PBEsol run on monoclinic NbTi₂VO₈ [No. 8] finished: unit cell volume = 292.2 Å³, number of formula units Z = 2, volume per atom = 12.17 Å³
PET-OMAD-S (machine-learned potential) run on tetragonal GeAlAsSe [No. 123] finished: unit cell volume (4 atoms) = 77.77 Å³